MgVF5 (P21/c) by r2SCAN + SOC => V orbital moment for magnetization along the b axis -0.039 μB
cubic Fe1 Hf1 Ni1 Zr1 (F-43m, cubic) by r2SCAN + SOC => Hf orbital moment for magnetization along the a axis -0.012 μB, Zr orbital moment for magnetization along the a axis -0.016 μB, Fe orbital moment for magnetization along the a axis 0.020 μB, Ni orbital moment for magnetization along the a axis 0.038 μB
tetragonal B2 Cr1 Mn5 V2 (P4/mbm, tetragonal) by r2SCAN + SOC => μ<sub>orb</sub> of V (spins ∥ c) -0.025 μB, V orbital moment for magnetization along the a axis -0.025 μB
orthorhombic Co1 Ga1 Ir1 Y2 (Imm2, orthorhombic) by r2SCAN + SOC => Y orbital moment for magnetization along the b axis -0.002 μB, Co orbital moment for magnetization along the b axis 0.094 μB, μ<sub>orb</sub> of Y (spins ∥ c) -0.003 μB, μ<sub>orb</sub> of Co (spins ∥ c) 0.070 μB
Y3Cr2N6 (C2/m) by r2SCAN + SOC => Cr orbital moment for magnetization along the b axis -0.025 μB
orthorhombic Ti1 V3 (Cmcm, orthorhombic) by r2SCAN + SOC => μ<sub>orb</sub> of Ti (spins ∥ c) -0.006 μB
tetragonal P1 Sr1 V1 (P4/nmm, tetragonal) by r2SCAN + SOC => μ<sub>orb</sub> of V (spins ∥ c) -0.015 μB, V orbital moment for magnetization along the a axis -0.013 μB
awaruite (FeNi<sub>3</sub>) by r2SCAN + SOC => Fe orbital moment for magnetization along the a axis 0.045 μB, Ni orbital moment for magnetization along the a axis 0.041 μB